At the r2SCAN+rVV10 level, HgGeSe in P3m1 shows a computed bandgap energy of 0.17 eV.
According to DFT-HSE06, ClHIn in I4/mmm has a computed bandgap energy of 3.56 eV.
According to r2SCAN+U, MgFeCrO4 in P4122 has a computed bandgap energy of 1.98 eV.
At the DFT-r2SCAN level, H8N4NaY in Cc shows a computed bandgap energy of 3.50 eV.
According to DFT-r2SCAN, AlCa3 in Pm-3m has a computed bandgap energy of 0.00 eV.
At the DFT-HSE06 level, Cu2S3Sr2 in C2/m shows a computed bandgap energy of 2.39 eV.
At the GW (G0W0 from r2SCAN) level, F6Tl3V in R-3m shows a computed bandgap energy of 4.15 eV.
At the HSEsol level, Se3TeZn4 in R3m shows a computed bandgap energy of 1.40 eV.
At the DFT-PBEsol level, Cd2Cl2F4KTl in I4mm (at 1 GPa) shows a computed bandgap energy of 2.05 eV.
According to WC, AlHKSb in R3m has a computed bandgap energy of 1.74 eV.
According to AM05, BrCoLaNb2O7 in P4/mmm (+1.5% biaxial strain parallel to (001), zero out-of-plane strain) has a computed bandgap energy of 0.00 eV.
At the DFT-HSE06 level, Br6HgKTb in P-31c (remark: 4f levels left out) shows a computed bandgap energy of 3.46 eV.
According to DFT-HSE06, GeSe5Y6 in C2/m has a computed bandgap energy of 0.00 eV.
At the HSE03 level, As2InZn in P2/m shows a computed bandgap energy of 0.00 eV.
According to DFT-r2SCAN, Ba2Ca2H5RbS4Sr2 in C2/m has a computed bandgap energy of 2.93 eV.
At the DFT-HSE06 level, C7H7Cl2CuNO in P-1 shows a computed bandgap energy of 3.12 eV.
According to DFT-HSE06, RbBa2Cr2F11 in I4/mmm has a computed bandgap energy of 5.88 eV.
According to DFT-HSE06, CeN5Pa4 in R-3m has a computed bandgap energy of 0.00 eV.
At the DFT-HSE06 level, C5Nb2Ta3 in Immm ((010) in-plane biaxial strain of +0.75%) shows a computed bandgap energy of 0.00 eV.
According to DFT-HSE06, CuLa2SSbSe4 in Pnma has a computed bandgap energy of 0.90 eV.
At the DFT-PBEsol level, Br6Li2NaSb in R-3 (at the lattice parameters of NaLi2AsBr6) shows a computed bandgap energy of 2.93 eV.
At the DFT-HSE06 level, a statistically disordered mixed crystal of Zr0.897Ti0.103S2 in P-3m1 shows a computed bandgap energy of 1.54 eV.
According to r2SCAN+rVV10, BaCaCl6Na2 in R3 has a computed bandgap energy of 5.96 eV.
At the r2SCAN+SOC level, KPb2RbS3 in Cm shows a computed bandgap energy of 1.31 eV.